crystal, space group, case, functional, mean phonon thermal conductivity at room temperature calculated with the r2SCAN functional [W/(m·K)], "lowest directional κL at room temperature (r2SCAN, phonon BTE) [W/(m·K)]", max-to-min anisotropy ratio of the phonon thermal conductivity at room temperature from r²SCAN BTE calculations, mean phonon Γ/ω at room temperature (r2SCAN BTE) [%], off-diagonal share of the lattice thermal conductivity at room temperature from r2SCAN Boltzmann transport [%]
ordered Mg0.5Zn0.5O, "P3m1, no. 156", temperature: 300, Boltzmann equation in r²SCAN, 44.9, 34.85, 1.43, 0.86, 0.25